Task: estimate the r²SCAN+rVV10 result for Ge₄Se₉ (Pca2₁).
Answer: minimum interband spacing to the next-higher band over near-edge electron states 0.03 eV, minimum directional electron effective mass 0.46 mₑ, effective electron mass mn* in the direction of largest mass 1.78 mₑ, magnitude of the exchange splitting of the conduction band edge 0.00 eV, vertical energy gap from the conduction band edge to the next band up 0.07 eV and minimum energy spacing between the highest and second-highest valence bands near the band edge 0.00 eV